1. RbZr2(PO4)3 (R-3c, no. 167), missing O atom (v_O), site 36f at 0.03 0.2 0.9: DD-RSH-CAM trap level E_t − E_v (2+/0) 4.82 eV, trap depth E_c − E_t (2+/0) 4.13 eV, trap level E_t − E_v (0/-) 7.31 eV, trap depth E_c − E_t (0/-) 1.64 eV, trap level E_t − E_v (-/2-) 8.56 eV, trap depth E_c − E_t (-/2-) 0.39 eV
2. ZnAlON (Pca2_1, no. 29), CB electrons: r²SCAN + SOC peak thermoelectric power factor per relaxation time at room temperature 2.3 ×10¹⁰ W/(m K² s), peak thermoelectric power factor per relaxation time at 600 K 6.3 ×10¹⁰ W/(m K² s), peak thermoelectric power factor per relaxation time at 900 K 11 ×10¹⁰ W/(m K² s)
3. NbMo5 (C2/m): PET-OMat-S (machine-learned potential) shear modulus (VRH average) 99.31 GPa, Hill Young's modulus E_H 261.2 GPa, highest Γ-point phonon frequency of the simulation cell 257.8 cm^-1, Poisson's ratio ν_H in the Hill approximation 0.315, speed of sound (longitudinal, polycrystalline) 6.127 km/s, isotropic aggregate V_S 3.184 km/s
4. Sr6Pd5O15 (C2), interstitial H: DD-RSH-CAM trap level E_t − E_v (+/0) 2.07 eV, trap depth E_c − E_t (+/0) 1.66 eV, trap level E_t − E_v (0/-) 2.57 eV, trap depth E_c − E_t (0/-) 1.17 eV
5. Sr2HfBiO6 (P21/c), (010) surface, 6.0 Å film: DFT-HSE06 (remark: doubtful: a missing or small moment may come from starting with too little spin, or none) electronic DOS in a window of about ±0.2 eV centered on the Fermi energy 0.340 states/eV per atom
6. I-42m Cu2WS4(001) on Cmc21 SrBi2Ta2O9(100): r²SCAN+rVV10 with HSE06 band edges VBM of the film relative to the substrate 1.59 eV, CBM of the film relative to the substrate 0.16 eV
7. Au2SnSeS2 (Cmc21): DFT-r2SCAN ε_∞ (r2SCAN) 7.21
8. LiCdAlTe3 (Cm, no. 8): DFT-PBEsol (remark: doubtful) hole effective mass (harmonic mean over directions) 0.382 m_e